First-principles data

Heusler Co$_{2}$MnSb by LDA -> cell volume V (Z = 4) 200.6 Å³
PbCd$_{2}$STe$_{2}$ (P3m1) by PBEsol -> volume of the conventional unit cell 195.1 Å³, number of formula units Z 1
LiGaTe2 (Pna21) by r2SCAN+rVV10 -> unit cell volume (16 atoms) 473.3 Å³
BaSn$_{2}$Te$_{3}$ (P-3m1) by r2SCAN -> cell volume V 435.1 Å³, number of formula units Z 2
FeNiB$_{2}$ (Amm2) by PBEsol -> unit-cell volume (8 atoms) 62.09 Å³
C15H10ClFO3S (P-1) by r2SCAN+rVV10 -> unit-cell volume 642.9 Å³, number of atoms in the cell 62, volume per atom 10.37 Å³
KGaSe$_{2}$ (I-42d) by r2SCAN -> unit cell volume (16 atoms) 461.9 Å³
PbHgTe$_{2}$ (P4/mmm) by vdW-DF2 -> unit-cell volume (8 atoms) 296.7 Å³, volume per atom 37.09 Å³